rhombohedral barium zirconium tin oxide Ba4Zr3Sn5O20 in R-3m, rhombohedral | r²SCAN | volume of the conventional unit cell (hexagonal axes) 1330 Å³ | number of atoms in the cell 96 | volume per atom 13.85 Å³
CaAu2Al2 in I4/mmm | r²SCAN | volume of the conventional unit cell (Z = 2) 202.5 Å³ | volume per atom 20.25 Å³